First-principles data

According to r²SCAN, monoclinic Cu2SiS3 has a net magnetic moment μ of 0.00 μ_B/atom. According to r²SCAN, Al1 O6 Sc3 [R3] has a net magnetic moment μ of 0.00 μ_B/atom. At the r²SCAN level, F1 Nb1 [P1] shows a net magnetic moment μ of 0.01 μ_B/atom. At the r²SCAN level, Pd8 W1 [I4/mmm] shows a net magnetic moment μ of 0.00 μ_B/atom.